DFT results

Q: What does r²SCAN, with HSE06's ε∞ give for Gd2O3 (space group C2/m)?
A: The highest vibration at Γ, with the longitudinal shift is 621 cm⁻¹.

Q: What does r²SCAN+U, with HSE06's ε∞ give for Fe5(PO4)4 (space group P-1)?
A: The highest vibration at Γ, with the longitudinal shift is 1261 cm⁻¹.

Task: estimate the r²SCAN+U, with HSE06's ε∞ result for V4O7 (space group P-1).
Answer: highest vibration at Γ, with the longitudinal shift 728 cm⁻¹